Computed values

Formula  Space group  Functional  Result
C8H9N3S  P21  r2SCAN+rVV10  volume of the conventional unit cell (Z = 2) 386.0 Å³; volume per atom 9.190 Å³
SrMg9Pd2  I41/amd  DFT-r2SCAN  volume of the unit cell 1070 Å³; number of formula units Z 4; volume per atom 22.30 Å³